{"compound": "I4/mmm TaNi2 (001)/I-42d CuPN2 (101) interface", "method": "r2SCAN+rVV10", "closest atomic contact across the interface [angstrom]": 1.99, "interface dipole potential step ΔV [eV]": 0.32}
{"compound": "I4/mmm WSi2 (001)/Fm-3m GeTe (100) interface", "method": "r2SCAN+rVV10", "closest atomic contact across the interface [angstrom]": 2.42, "interface dipole potential step ΔV [eV]": 0.27}
{"compound": "Pnma Ru2Si (001)/P63/m Si3N4 (10-10) interface", "method": "r2SCAN+rVV10", "closest atomic contact across the interface [angstrom]": 1.84, "interface dipole potential step ΔV [eV]": -0.95}
{"compound": "P21/c MoO2 (10-1)/F-43m BN (110) interface", "method": "r2SCAN+rVV10", "closest atomic contact across the interface [angstrom]": 1.46, "interface dipole potential step ΔV [eV]": -0.13}
{"compound": "Fm-3m PbF2 (111)/Fd-3m Si (111) interface", "method": "r2SCAN+rVV10", "closest atomic contact across the interface [angstrom]": 1.67}
{"compound": "I41/amd MoB (001)/F-43m SiGe (110) interface", "method": "r2SCAN+rVV10", "closest atomic contact across the interface [angstrom]": 2.00, "interface dipole potential step ΔV [eV]": 0.155}
{"compound": "Fm-3m Na2Te (110)/P3221 SiO2 (10-10) interface", "method": "r2SCAN+rVV10", "closest atomic contact across the interface [angstrom]": 2.05}
{"compound": "Fm-3m Pt (110)/Fd-3m La2Zr2O7 (110) interface", "method": "r2SCAN+rVV10", "closest atomic contact across the interface [angstrom]": 2.03, "interface dipole potential step ΔV [eV]": 2.00}